{"formula": "Ba2InN", "sg": "Cmcm", "xc": "r2SCAN+rVV10", "unit-cell volume [Å³]": 472.0, "number of atoms in the cell": 16}